DFT results

Within r2SCAN, K3 O6 Sc1 Y2 in C2/m, monoclinic is found to have a splitting of the top two valence bands of 0.00 eV.
Within OFR2, Ni2 Pd1 Pt1 Si2 in P4mm, tetragonal (-0.8% uniaxial deformation along [001]) is found to have a volume per atom of 12.5 A^3/atom.